Calculated properties

At the r2SCAN+rVV10 level, PtAsTe4 (C2/m) (remark: metallic, and in good metals electrons carry most of the heat) shows a Pugh's ratio B/G of 2.70, a compressional wave velocity of 3.17 km s⁻¹, a shear sound velocity of 1.58 km s⁻¹, an average sound velocity of 1.77 km s⁻¹, a Debye temp. of 178 K and a minimum lattice thermal conductivity of 0.40 W/m·K.
At the r2SCAN level, Hf4AlGeC2 (P-6m2) (remark: metallic, and in good metals electrons carry most of the heat) shows a Pugh's ratio B/G of 1.39, a compressional wave velocity of 5.29 km s⁻¹, a shear sound velocity of 3.21 km s⁻¹, an average sound velocity of 3.55 km s⁻¹, a Debye temp. of 417 K and a minimum lattice thermal conductivity of 1.0 W/m·K.
At the r2SCAN level, HfRu3C (Pm-3m) (remark: metallic, and in good metals electrons carry most of the heat) shows a Pugh's ratio B/G of 1.63, a compressional wave velocity of 6.50 km s⁻¹, a shear sound velocity of 3.78 km s⁻¹, an average sound velocity of 4.19 km s⁻¹, a Debye temp. of 526 K and a minimum lattice thermal conductivity of 1.4 W/m·K.
At the r2SCAN level, Sr3Au4Ga4 (Immm) (remark: metallic, and in good metals electrons carry most of the heat) shows a Pugh's ratio B/G of 3.02, a compressional wave velocity of 3.27 km s⁻¹, a shear sound velocity of 1.57 km s⁻¹, an average sound velocity of 1.76 km s⁻¹, a Debye temp. of 183 K and a minimum lattice thermal conductivity of 0.43 W/m·K.
According to r2SCAN, Pt2Pd3Fe3 (Cmmm) (remark: metallic, and in good metals electrons carry most of the heat) has a Pugh's ratio B/G of 2.60, a compressional wave velocity of 4.84 km s⁻¹, a shear sound velocity of 2.44 km s⁻¹, an average sound velocity of 2.74 km s⁻¹, a Debye temp. of 337 K and a minimum lattice thermal conductivity of 0.92 W/m·K.
According to r2SCAN, Ni2PrP2 (I4/mmm) (remark: metallic, and in good metals electrons carry most of the heat) has a Pugh's ratio B/G of 1.55, a compressional wave velocity of 5.85 km s⁻¹, a shear sound velocity of 3.44 km s⁻¹, an average sound velocity of 3.82 km s⁻¹, a Debye temp. of 461 K and a minimum lattice thermal conductivity of 1.2 W/m·K.
According to r2SCAN, TlPt5P (P4/mmm) (remark: metallic, and in good metals electrons carry most of the heat) has a Pugh's ratio B/G of 3.95, a compressional wave velocity of 3.99 km s⁻¹, a shear sound velocity of 1.74 km s⁻¹, an average sound velocity of 1.96 km s⁻¹, a Debye temp. of 231 K and a minimum lattice thermal conductivity of 0.65 W/m·K.
According to r2SCAN, Ga4Ti2Hf (I4/mmm) (remark: metallic, and in good metals electrons carry most of the heat) has a Pugh's ratio B/G of 1.67, a compressional wave velocity of 5.32 km s⁻¹, a shear sound velocity of 3.07 km s⁻¹, an average sound velocity of 3.40 km s⁻¹, a Debye temp. of 399 K and a minimum lattice thermal conductivity of 0.99 W/m·K.
At the r2SCAN level, Cr4GeSiC2 (P-6m2) (remark: metallic, and in good metals electrons carry most of the heat) shows a Pugh's ratio B/G of 1.66, a compressional wave velocity of 6.39 km s⁻¹, a shear sound velocity of 3.70 km s⁻¹, an average sound velocity of 4.10 km s⁻¹, a Debye temp. of 544 K and a minimum lattice thermal conductivity of 1.5 W/m·K.
At the r2SCAN+rVV10 level, VCuP2S6 (P1) shows a Pugh's ratio B/G of 1.68, a compressional wave velocity of 4.61 km s⁻¹, a shear sound velocity of 2.66 km s⁻¹, an average sound velocity of 2.95 km s⁻¹, a Debye temp. of 324 K and a minimum lattice thermal conductivity of 0.75 W/m·K.
At the r2SCAN level, Rh4TiLa2Si3 (P-4m2) (remark: metallic, and in good metals electrons carry most of the heat) shows a Pugh's ratio B/G of 2.74, a compressional wave velocity of 5.34 km s⁻¹, a shear sound velocity of 2.65 km s⁻¹, an average sound velocity of 2.97 km s⁻¹, a Debye temp. of 338 K and a minimum lattice thermal conductivity of 0.86 W/m·K.
At the r2SCAN level, CaPd3P (Aea2) (remark: metallic, and in good metals electrons carry most of the heat) shows a Pugh's ratio B/G of 3.40, a compressional wave velocity of 4.56 km s⁻¹, a shear sound velocity of 2.10 km s⁻¹, an average sound velocity of 2.36 km s⁻¹, a Debye temp. of 269 K and a minimum lattice thermal conductivity of 0.71 W/m·K.
At the r2SCAN level, Sn4Co2Sc3 (C2/m) (remark: metallic, and in good metals electrons carry most of the heat) shows a Pugh's ratio B/G of 2.01, a compressional wave velocity of 4.54 km s⁻¹, a shear sound velocity of 2.48 km s⁻¹, an average sound velocity of 2.77 km s⁻¹, a Debye temp. of 302 K and a minimum lattice thermal conductivity of 0.71 W/m·K.
At the r2SCAN+rVV10 level, C22H18Cu4I4N4S2 (P-1) shows a Pugh's ratio B/G of 1.91, a compressional wave velocity of 2.81 km s⁻¹, a shear sound velocity of 1.56 km s⁻¹, an average sound velocity of 1.74 km s⁻¹, a Debye temp. of 221 K and a minimum lattice thermal conductivity of 0.60 W/m·K.
According to r2SCAN, YHfCo2Zn (Imm2) (remark: metallic, and in good metals electrons carry most of the heat) has a Pugh's ratio B/G of 2.62, a compressional wave velocity of 4.44 km s⁻¹, a shear sound velocity of 2.23 km s⁻¹, an average sound velocity of 2.50 km s⁻¹, a Debye temp. of 291 K and a minimum lattice thermal conductivity of 0.76 W/m·K.
At the r2SCAN level, Y6AgAl (I4/mmm) (remark: metallic, and in good metals electrons carry most of the heat) shows a Pugh's ratio B/G of 1.66, a compressional wave velocity of 4.35 km s⁻¹, a shear sound velocity of 2.52 km s⁻¹, an average sound velocity of 2.79 km s⁻¹, a Debye temp. of 272 K and a minimum lattice thermal conductivity of 0.56 W/m·K.
According to r2SCAN+U, PbFeGe3O7(OH)2·H2O (P21/m) has a Pugh's ratio B/G of 2.22, a compressional wave velocity of 5.56 km s⁻¹, a shear sound velocity of 2.95 km s⁻¹, an average sound velocity of 3.30 km s⁻¹, a Debye temp. of 447 K and a minimum lattice thermal conductivity of 1.3 W/m·K.
At the r2SCAN level, InPd2Ba2 (Cmmm) (remark: metallic, and in good metals electrons carry most of the heat) shows a Pugh's ratio B/G of 2.25, a compressional wave velocity of 3.15 km s⁻¹, a shear sound velocity of 1.67 km s⁻¹, an average sound velocity of 1.86 km s⁻¹, a Debye temp. of 179 K and a minimum lattice thermal conductivity of 0.38 W/m·K.
At the r2SCAN level, AlAgFr2F6 (Fm-3m) shows a Pugh's ratio B/G of 7.16, a compressional wave velocity of 2.98 km s⁻¹, a shear sound velocity of 1.02 km s⁻¹, an average sound velocity of 1.16 km s⁻¹, a Debye temp. of 134 K and a minimum lattice thermal conductivity of 0.42 W/m·K.
According to r2SCAN, Zn5Pt2Ba5 (C2/m) (remark: metallic, and in good metals electrons carry most of the heat) has a Pugh's ratio B/G of 2.10, a compressional wave velocity of 2.64 km s⁻¹, a shear sound velocity of 1.43 km s⁻¹, an average sound velocity of 1.59 km s⁻¹, a Debye temp. of 150 K and a minimum lattice thermal conductivity of 0.31 W/m·K.
According to r2SCAN, Fe4MnTi (F-43m) (remark: metallic, and in good metals electrons carry most of the heat) has a Pugh's ratio B/G of 1.79, a compressional wave velocity of 6.20 km s⁻¹, a shear sound velocity of 3.51 km s⁻¹, an average sound velocity of 3.90 km s⁻¹, a Debye temp. of 495 K and a minimum lattice thermal conductivity of 1.3 W/m·K.
At the r2SCAN level, V2CrTe3Se (Cm) shows a Pugh's ratio B/G of 1.68, a compressional wave velocity of 4.19 km s⁻¹, a shear sound velocity of 2.41 km s⁻¹, an average sound velocity of 2.68 km s⁻¹, a Debye temp. of 279 K and a minimum lattice thermal conductivity of 0.61 W/m·K.
At the r2SCAN+rVV10 level, C4H24B2MgN4 (P21212) shows a Pugh's ratio B/G of 2.11, a compressional wave velocity of 4.91 km s⁻¹, a shear sound velocity of 2.64 km s⁻¹, an average sound velocity of 2.95 km s⁻¹, a Debye temp. of 449 K and a minimum lattice thermal conductivity of 1.5 W/m·K.
At the r2SCAN+rVV10 level, BaMgSbF (P4/nmm) shows a Pugh's ratio B/G of 1.65, a compressional wave velocity of 4.04 km s⁻¹, a shear sound velocity of 2.34 km s⁻¹, an average sound velocity of 2.60 km s⁻¹, a Debye temp. of 262 K and a minimum lattice thermal conductivity of 0.56 W/m·K.